Crystal & Space group & Functional & Result \\
\hline
B20 ruthenium monosilicide & - & LDA & unit-cell volume 102.2 Å³; number of atoms in the cell 8 \\
ordered Cs1.5K0.5RuO4 & P-3m1 & r²SCAN & volume of the unit cell (14 atoms) 299.2 Å³ \\
Nb4C5 & I4/m & PET-OMat-S (machine-learned potential) & unit cell volume (18 atoms) 220.9 Å³; volume per atom 12.27 Å³ \\
RhAgRb2Br6 & P-3m1 & r2SCAN+rVV10 & volume of the unit cell 305.9 Å³; number of formula units Z 1; volume per atom 30.59 Å³ \\
Fe4DySi2 & Pnnm & r²SCAN & unit-cell volume 198.1 Å³; number of atoms in the cell 14; volume per atom 14.15 Å³ \\
CuAgSe2 & P2_1/c & PBEsol & unit cell volume 155.6 Å³; number of formula units Z 2 \\
Sn2Ti6C & Fm-3m & r²SCAN & cell volume V 586.1 Å³; number of formula units Z 4 \\
Y4S5O & P2_12_12 & PBEsol & conventional cell volume 433.1 Å³; number of atoms in the cell 20; volume per atom 21.66 Å³ \\
lead bismuth oxybromide & I4mm & PBEsol & unit cell volume 200.4 Å³; number of formula units Z 2 \\
GaMg2SbN4 & Pmc2_1 & PET-OMAD-S+D3(BJ) (machine-learned potential) & cell volume V 203.0 Å³; number of atoms in the cell 16 \\
rhombohedral Bi2Te3 & R-3m & rVV10 & cell volume V (hexagonal axes, Z = 3) 542.0 Å³ \\
IrCaSi & P4/nmm & PBEsol & volume of the unit cell (Z = 2) 115.6 Å³ \\
TaBe8Cd31Te40 & P1 & r2SCAN+rVV10 & unit cell volume 2530 Å³; number of atoms in the cell 80 \\
Sn5GaPt4Y4 & P1 & PET-MAD-S 1.6 (machine-learned potential) & cell volume (Z = 1) 305.1 Å³ \\
Gd6C2O3N & C2/m & r²SCAN & conventional cell volume 374.9 Å³; number of atoms in the cell 24 \\
TaBa2O4 & I4/mmm & HSE06 & volume of the conventional unit cell 222.3 Å³; number of atoms in the cell 14 \\
WTiK2O6 & P4/mmm & PBEsol & volume of the unit cell 120.2 Å³; number of atoms in the cell 10; volume per atom 12.02 Å³ \\
LiYCuAl & F-43m & r²SCAN & unit cell volume 273.1 Å³; number of atoms in the cell 16 \\
CoRbCs2O6 & Fm-3m & PBEsol & volume of the unit cell 749.8 Å³; number of atoms in the cell 40; volume per atom 18.75 Å³ \\
Zr9Re4P & P63/mmc & r²SCAN & unit cell volume (Z = 2) 557.5 Å³ \\
Ca3NF3 & Pm-3m & r2SCAN+rVV10 & volume of the conventional unit cell 108.1 Å³; number of formula units Z 1; volume per atom 15.45 Å³ \\
lithium ytterbium oxide & I4_1/amd & r²SCAN & unit cell volume 191.7 Å³; number of formula units Z 4 \\
Au3TlS2 & P-3m1 & r²SCAN & unit cell volume 156.4 Å³; number of atoms in the cell 6 \\
VTi2O6 & P4_2/mnm & r2SCAN+U & unit-cell volume (Z = 2) 184.3 Å³; volume per atom 10.24 Å³ \\